DFT results

According to r2SCAN+rVV10, Mo1 Se4 Ti1 [C2/m] has a unit cell volume (12 atoms) of 253.7 Å³.
At the LDA level, Cd1 Mg1 O4 Zn2 [Amm2] shows a unit cell volume of 208.6 Å³ and a number of atoms in the cell of 16.
At the rigid-ion Morse (force field) level, cuprite Cu2O shows a conventional cell volume of 77.87 Å³, a number of atoms in the cell of 6 and a volume per atom of 12.98 Å³.
At the PET-OMat-S (machine-learned potential) level, C1 Si1 Zr2 [P63/mmc] shows a conventional cell volume of 130.2 Å³ and a number of formula units Z of 2.